Simulation summary

## Ti2Te (C2/m)
HSE results
calculated band gap: 0.00 eV

## ZnInON (Pca2₁, #29), T = 600 K
r²SCAN results
median mean free path Λ of thermal energy carriers: 51 nm
median phonon group velocity (heat-carrying modes): 2.5 km/s
median lifetime of the phonons responsible for heat conduction: 20 ps

## MgAg7In2Sn2 (I4/mmm)
r²SCAN results
principal component of the electric field gradient at the indium site: -10.9 ×10²¹ V/m²
EFG asymmetry parameter η at the In site: 0.00
magnitude of the In quadrupole coupling constant: 203 MHz
highest ν_NQR(In): 33.8 MHz
principal component of the electric field gradient at the tin site: -7.71 ×10²¹ V/m²
EFG asymmetry parameter η at the Sn site: 0.02

## Ag₃SnSe₂S₂ (C2, #5)
r2SCAN+rVV10 results
compression modulus: 58 GPa

## L12 VPt₃
r²SCAN results
per-axis rms displacement of V atoms from equilibrium at 298 K: 0.065 angstrom
per-axis rms displacement of Pt atoms from equilibrium at 298 K: 0.059 angstrom

## rhombohedral MoS₂, under biaxial strain of -2.4% in the (0001) plane
GAM results
calculated band gap: 1.07 eV

## MgSiP₂ (Pna2₁, #33), Li_Mg defect
r2SCAN with HSE06 band edges results
remark: further charges may be stable
acceptor ionization energy (0/−): 0.32 eV
(0/−) defect level below the bottom of the conduction band: 2.23 eV

## Sr3V2O8 (C2/m)
HSE06+BSE results
binding energy E_bind of the lowest momentum-direct exciton: 1.966 eV
energy of the lowest optically active exciton: 3.653 eV
refractive index at 589 nm including excitonic effects: 1.995

## GaSi3 (Cmce)
r²SCAN results
heat of formation: 0.03 eV/atom

## Sr₂TaN₃ (C2/c, #15), C_N defect, site multiplicity 4, Wyckoff letter e, coordinates 0 0.58 0.25
HSE results
(3+/2+) defect level above the top of the valence band: 0.97 eV
(3+/2+) defect level below the bottom of the conduction band: 2.54 eV
(2+/−) defect level above the top of the valence band: 1.14 eV
(2+/−) defect level below the bottom of the conduction band: 2.37 eV

## Ga₁₁AlO₁₈ (Cm, #8)
r2SCAN+rVV10 results
average volume per atom: 10.3 Å3/atom

## BaAu₁₁Si (C2/m, #12)
r²SCAN results
interband contribution to ε_2 at 3 eV: 8.8
interband contribution to ε_2 at 5 eV: 5.2

## Tl2SnCl6 (Fm-3m), holes
r2SCAN + spin-orbit coupling results
maximum S²σ/τ at 300 K: 41 ×10¹⁰ W/(m K² s)
maximum S²σ/τ at 600 K: 64 ×10¹⁰ W/(m K² s)
maximum S²σ/τ at 900 K: 69 ×10¹⁰ W/(m K² s)

## Ba5Y8Mn4O21 (I4/m), Mn 2p core level, reference: ferromagnetic MnP, in space group 62
r²SCAN results
initial-state core-level shift: -1.58 eV

## Ta7Te4Se9 (R3)
r2SCAN+rVV10 results
average volume per atom: 22.8 Å3/atom

## Hf2VIn (P4/mmm)
HSE results
calculated band gap: 0.00 eV

## KTmSiS₄ (P2₁, #4)
r²SCAN results
distance between the nearest silicon and sulfur atoms: 2.10 angstrom
distance between the nearest thulium and sulfur atoms: 2.74 angstrom
distance between the nearest potassium and sulfur atoms: 3.20 angstrom

## Sc₂FeRu (Fm3̄m, #225), double counting: fixed, bands: r2scan, kelvin: 600
r2SCAN+DMFT at 600 K with a fixed double counting, paramagnetic results
DMFT gap in the paramagnetic phase: 0.0 eV
largest long-lived local moment along one axis in paramagnetic DMFT: 0.88 μ_B
largest equal-time local moment ⟨m_z²⟩^(1/2) from dynamical mean-field theory (DMFT): 1.81 μ_B

## Mg₄Pd₃Sn₈ (P4̄m2, #115)
r²SCAN results
distance between the nearest palladium and tin atoms: 2.70 angstrom
distance between the nearest magnesium and palladium atoms: 2.72 angstrom
distance between the nearest magnesium and tin atoms: 3.09 angstrom

## Mg₃In₂Al (Cmmm, #65)
r²SCAN results
ρλ product along the least favorable axis: 9.05 ×10⁻¹⁶ Ω m²

## LaY₂ (C2/m, #12)
r²SCAN results
ρλ product along the least favorable axis: 45.0 ×10⁻¹⁶ Ω m²

## Y₅As₄S (I4/m, #87)
r²SCAN results
heat of formation: -1.95 eV/atom

## Ta₂Ga (I4/mcm, #140)
r²SCAN results
remark: metallic, and in good metals electrons carry most of the heat
B/G: 1.55
longitudinal sound velocity v_L: 5.16 km/s
speed of sound (transverse waves): 3.04 km/s
average speed of sound: 3.37 km/s
Debye temperature θ_D: 392 K
κ_ph,min: 0.95 W m⁻¹ K⁻¹

## Fe₃Ir (R3̄m, #166)
r²SCAN results
real relative permittivity (n² − k²) at 633 nm: -5.8
imaginary relative permittivity (2nk) at 633 nm: 21

## DyBi2O4I (P4/mmm), N on O's site, in the growth that favours it most
r2SCAN with HSE06 band edges results
formation energy E_f of the defect with charge +3 for a Fermi level at the top of the valence band: 1.87 eV
formation energy E_f of the defect with charge +2 for a Fermi level at the top of the valence band: 2.27 eV
formation energy E_f of the defect with charge 0 for a Fermi level at the top of the valence band: 3.46 eV
formation energy E_f of the defect with charge -1 for a Fermi level at the top of the valence band: 4.38 eV

## BaY₂Si₃O₁₀ (P2₁/m, #11), conduction electrons
r2SCAN + spin-orbit coupling results
thermoelectric power (TEP) at 600 K with doping of 1e+18 per cubic centimetre: -490 μV/K
thermoelectric power (TEP) at 600 K with doping of 1e+19 per cubic centimetre: -294 μV/K
thermoelectric power (TEP) at 600 K with doping of 1e+20 per cubic centimetre: -121 μV/K
thermoelectric power (TEP) at 600 K with doping of 1e+21 per cubic centimetre: -28 μV/K

## MgAl₂O₄(1 1 0) surface (I4̄, #82)
r²SCAN results
remark: may be polar
E_surf: 2.21 J/m²
experimental value: MgAl2O4 (spinel, Fd-3m): mean surface energy 1.8 J/m² (surface enthalpy, average over faces, derived indirectly, oxide melt solution calorimetry)

## PdPtBi2 (P-3m1)
r²SCAN results
modulus of rigidity: 28.1 GPa
Young's modulus of elasticity: 77.6 GPa
Poisson ratio: 0.38
theoretical density: 13.1 g/cm³
bulk modulus: 107 GPa
Ranganathan–Ostoja-Starzewski anisotropy index: 0.27

## Ti6Co5Rh (Immm)
r²SCAN results
intraband plasma frequency: 3.69 eV
Fermi velocity v_F (rms): 3.37 ×10⁵ m/s
resistivity–mean free path product (ρλ): 12.9 ×10⁻¹⁶ Ω m²
lowest free-carrier plasma energy: 3.52 eV
maximum plasma energy ħω_p: 3.85 eV
ρ × λ (best axis): 11.6 ×10⁻¹⁶ Ω m²

## TaTiPtSe₆ (Cm, #8)
r2SCAN+rVV10 results
mean density of states in a window of roughly ±0.2 eV centred on E_F: 0.514 states/eV per atom

## 1L-MgAl₂Se₄/1L-SnS
r2SCAN+rVV10 results
E_bind: 14.15 meV/Å^2
interlayer distance: 3.526 angstrom

## ZrTi2C3 (P-3m1)
r²SCAN results
magnetic moment: 0.00 μB/atom